We ran r2SCAN on LaYSn₆ [#225] and found that its net magnetization is 0.00 Bohr magnetons per atom.
We ran r2SCAN+rVV10 on Cu₂MgGeSe₄ [#82] and found that its formation energy per atom is -0.56 eV per atom.
When HfZrSiN₃ [#107] is calculated with PET-OMAD-S (machine-learned potential), the softest optical mode frequency at q = 0 (negative if unstable) is -364.7 cm^-1.
When the (010) face of Ga₄AlAs₅ [#8] (6.0 Å slab) is calculated with PBEsol, the surface ionisation energy is 5.06 eV.